[r²SCAN] YScPt₂Ga₄ in Amm2: intensity reflection coefficient at 450 nm = 51 %, intensity reflection coefficient at 550 nm = 53 %, intensity reflection coefficient at 633 nm = 55 %, intensity reflection coefficient at 650 nm = 54 %
[r²SCAN+rVV10] TaNiS₅ in Cmcm, 600 K: wavenumber below which modes carry 50% of the heat in a polycrystal with 100 nm grains = 76 1/cm, wavenumber below which modes carry 90% of the heat in a polycrystal with 100 nm grains = 180 1/cm
[r²SCAN] Sc2S3 in R-3, at 300 K: lattice contribution to the thermal conductivity along a within one grain of size 100 nm = 4.1 W m-1 K-1, lattice contribution to the thermal conductivity along b within one grain of size 100 nm = 4.1 W m-1 K-1, κL along c in a single 100 nm grain = 2.7 W m-1 K-1
[r²SCAN] Hf₂CoPdCu₂Al₂ in P4̄m2: resistivity–mean free path product along the worst axis = 30.0 ×10⁻¹⁶ Ω m²
[r²SCAN] La₂Al₃Si₂ in C2/m: real part of the dielectric function at 633 nm = 1.5, imaginary relative permittivity (2nk) at 633 nm = 27
[r²SCAN+rVV10] Th₂H₂SeS₂ in R3̄m: energy above the convex hull = 43 meV per atom, atomisation energy per atom = 5.41 eV/atom, theoretical density = 7.05 g/cm3, SOC-corrected formation energy = -1.662 eV/atom
[r²SCAN] CoAu₂Zn₅ in I4/mmm: heat of formation = -0.10 eV/atom
[r²SCAN+rVV10 with HSE06 band edges] Ag₂CdSiTeSe₃ in Cm, Va_Ag, Δμ at the growth limit of lowest defect ΔHf: formation energy at the VBM for charge state 0 = 0.44 eV, formation energy at the VBM for charge state -1 = 0.54 eV
[r²SCAN+U] CaNiO₃ in R3̄c: intensity reflection coefficient at 450 nm = 42 %, intensity reflection coefficient at 550 nm = 36 %, intensity reflection coefficient at 633 nm = 35 %, intensity reflection coefficient at 650 nm = 36 %
[r²SCAN with hybrid band edges] a-Sc₀.₆Al₀.₄O₁.₅/4H-SiC gate stack (remark: a learned potential made the glass): valence-band offset ΔEv (barrier for holes) = 2.117 eV
[r²SCAN] La₄Co₃Al₁₆ in P4/mmm: density of states at the Fermi energy = 0.22 per eV per atom
[MACE-MPA-0 (machine-learned potential)] Ca₃Al₄Cd₂ in P6̄2m: lowest optical-branch frequency at the BZ center (negative for an imaginary mode) = 68.09 1/cm